compound  symmetry  functional  result
Rb2MgCdBi2  P-4m2, tetragonal  r²SCAN+rVV10  hole mass (in the ab plane) 0.28 m_e; hole mass (along c) 7.7 m_e
AgScCr2O8  I-4m2, tetragonal  DFT (r2SCAN)  hole mass (in the ab plane) 2.9 m_e; hole mass (along c) 2.6 m_e
C12H10Cl2CsN2O4  P-1, triclinic  r²SCAN+rVV10  hole mass (along a) 1.6 m_e
Ba2Cu2O5  Pna21, orthorhombic  DFT (r2SCAN)  hole mass (along c) 7.5 m_e; hole mass (along b) 14 m_e; hole mass (along a) 24 m_e
YVO3  Imma, orthorhombic  r²SCAN+U  hole mass (along a) 5.0 m_e; hole mass (along c) 5.5 m_e; hole mass (along b) 22 m_e
CsHoW2O8  P-3m1, trigonal  DFT (r2SCAN)  hole mass (in the ab plane) 4.5 m_e; hole mass (along c) 4.1 m_e
KBiMgBr6  P312, trigonal  r²SCAN+rVV10  hole mass (in the ab plane) 7.3 m_e; hole mass (along c) 6.0 m_e
TlBiMnBr6  P-31c, trigonal  r²SCAN+U+rVV10  hole mass (in the ab plane) 1.8 m_e; hole mass (along c) 1.4 m_e
IrBrCl6  C2/c  r²SCAN+rVV10  hole mass (along b) 2.0 m_e; hole mass (at 8° from the normal to the bc plane) 4.7 m_e; hole mass (at 8° from c) 16 m_e
C16H26Cl2CoN2O2  P-1, triclinic  r²SCAN+rVV10  hole mass (at 22° from [110]) 4.8 m_e; hole mass (at 13° from c) 5.5 m_e; hole mass (at 21° from the normal to the bc plane) 10 m_e
SrYAgS3  Cmcm, orthorhombic  DFT (r2SCAN)  hole mass (along a) 0.81 m_e; hole mass (along c) 0.95 m_e; hole mass (along b) 1.9 m_e
ZrHSeBr  R3m, rhombohedral  r²SCAN+rVV10  hole mass (in the ab plane) 0.59 m_e; hole mass (along c) 2.5 m_e
V2I3Br3  Pm  r²SCAN+U+rVV10  hole mass (along c) 1.6 m_e; hole mass (normal to the bc plane) 2.5 m_e; hole mass (along b) 2.5 m_e
NaZnVO4  I-4  DFT (r2SCAN)  hole mass (in the ab plane) 3.2 m_e; hole mass (along c) 24 m_e
ZnScInSe3  P21/m, monoclinic  r²SCAN+rVV10  hole mass (at 9° from a) 0.40 m_e; hole mass (along b) 0.91 m_e; hole mass (at 9° from the normal to the ab plane) 0.97 m_e
AuScS2  R3m  DFT (r2SCAN)  hole mass (in the ab plane) 0.60 m_e; hole mass (along c) 0.61 m_e
monoclinic Y2MoO6  -  DFT (r2SCAN)  hole mass (along c) 0.81 m_e
Na4AgAt5  R-3m, rhombohedral  r²SCAN+rVV10  hole mass (in the ab plane) 1.3 m_e
Pb2CdSnCl8  P2/m, monoclinic  r²SCAN+rVV10  hole mass (along b) 1.2 m_e; hole mass (at 14° from [101]) 1.4 m_e; hole mass (at 16° from [10−1]) 3.9 m_e
CaMgTi2O6  R3  DFT (r2SCAN)  hole mass (in the ab plane) 2.3 m_e; hole mass (along c) 8.2 m_e
AgPdF6  P-1  DFT (r2SCAN)  hole mass (at 22° from the normal to the ac plane) 7.1 m_e; hole mass (at 25° from the normal to the bc plane) 9.1 m_e; hole mass (at 28° from c) 15 m_e
C13H14N2O4S2  P21, monoclinic  r²SCAN+rVV10  hole mass (along b) 1.5 m_e
C10H18O2  P21, monoclinic  r²SCAN+rVV10  hole mass (along b) 6.0 m_e; hole mass (along a) 8.7 m_e
CuZnMnSnSe4  I-4  r²SCAN+rVV10  hole mass (in the ab plane) 0.46 m_e; hole mass (along c) 1.1 m_e
Na2PrErSe4  P2/m  r²SCAN+rVV10  hole mass (along a) 0.76 m_e; hole mass (along b) 0.78 m_e; hole mass (normal to the ab plane) 1.6 m_e
CaMg3SiN4  I41/a, tetragonal  DFT (r2SCAN)  hole mass (in the ab plane) 3.3 m_e; hole mass (along c) 5.5 m_e
Sr2CoSbO6  I4/mmm, tetragonal  r²SCAN+U  hole mass (in the ab plane) 0.73 m_e
BaMoF5  P212121, orthorhombic  r²SCAN+U  hole mass (along a) 3.4 m_e
(NH4)2H2P2O6  Pccn, orthorhombic  r²SCAN+rVV10  hole mass (along a) 2.7 m_e; hole mass (along c) 4.9 m_e
hardystonite (Ca2ZnSi2O7)  -  DFT (r2SCAN)  hole mass (in the ab plane) 6.0 m_e; hole mass (along c) 2.1 m_e
AgS2O6F2  P21/c  DFT (r2SCAN)  hole mass (along c) 1.8 m_e; hole mass (along b) 3.4 m_e
Pb2MnV2O8(OH)  P21/m, monoclinic  r²SCAN+U  hole mass (along b) 1.6 m_e; hole mass (along a) 32 m_e